Simulation summary

Q: What does r2SCAN meta-GGA give for Al2TeO6 (space group P42/mnm)?
A: The rigidity modulus is 147 GPa and the elastic modulus (E) is 363 GPa.

Task: estimate the r2SCAN meta-GGA result for TmCoGe (space group #62).
Answer: rigidity modulus 72 GPa and elastic modulus (E) 175 GPa

Task: estimate the r2SCAN+U result for PdCrSbO6 (space group #102).
Answer: rigidity modulus 90.1 GPa, elastic modulus (E) 238 GPa, Poisson ratio 0.32, density ρ 6.47 g/cm^3, B 220 GPa and Ranganathan–Ostoja-Starzewski anisotropy index 5.6

Q: What does r2SCAN+rVV10 give for Sn4As3Se (space group #12)?
A: The rigidity modulus is 29.0 GPa, the elastic modulus (E) is 76.3 GPa, the Poisson ratio is 0.32, the density ρ is 6.70 g/cm^3, the B is 69.5 GPa and the Ranganathan–Ostoja-Starzewski anisotropy index is 0.51.

Task: estimate the r2SCAN meta-GGA result for Ge4Si5O18 (space group C2).
Answer: rigidity modulus 36 GPa and elastic modulus (E) 84 GPa

Task: estimate the r2SCAN meta-GGA result for SrCuSi4O10 (space group P4/ncc).
Answer: rigidity modulus 38.9 GPa, elastic modulus (E) 103 GPa, Poisson ratio 0.33, density ρ 3.30 g/cm^3, B 95.1 GPa and Ranganathan–Ostoja-Starzewski anisotropy index 0.98

Q: What does r2SCAN meta-GGA give for Mn2Co2RhPtAl2 (space group P-4m2)?
A: The rigidity modulus is 90.1 GPa, the elastic modulus (E) is 232 GPa, the Poisson ratio is 0.29, the density ρ is 9.33 g/cm^3, the B is 182 GPa and the Ranganathan–Ostoja-Starzewski anisotropy index is 1.1.

Task: estimate the r2SCAN meta-GGA result for Y3AuS6 (space group #2).
Answer: rigidity modulus 28.2 GPa, elastic modulus (E) 74.9 GPa, Poisson ratio 0.33, density ρ 4.72 g/cm^3, B 69.2 GPa and Ranganathan–Ostoja-Starzewski anisotropy index 1.0

Q: What does r2SCAN meta-GGA give for Y4Ni4In (space group #12)?
A: The rigidity modulus is 18.6 GPa, the elastic modulus (E) is 51.9 GPa, the Poisson ratio is 0.40, the density ρ is 6.47 g/cm^3, the B is 82.2 GPa and the Ranganathan–Ostoja-Starzewski anisotropy index is 2.8.

Task: estimate the r2SCAN meta-GGA result for orthorhombic YFeO3 (space group Pnma).
Answer: rigidity modulus 88 GPa and elastic modulus (E) 229 GPa

Q: What does r2SCAN meta-GGA give for BaMgPt2Ga (space group #119)?
A: The rigidity modulus is 24.8 GPa, the elastic modulus (E) is 67.5 GPa, the Poisson ratio is 0.36, the density ρ is 9.49 g/cm^3, the B is 80.1 GPa and the Ranganathan–Ostoja-Starzewski anisotropy index is 0.28.

Q: What does r2SCAN meta-GGA give for SrAs2O6 (space group #162)?
A: The rigidity modulus is 66 GPa and the elastic modulus (E) is 168 GPa.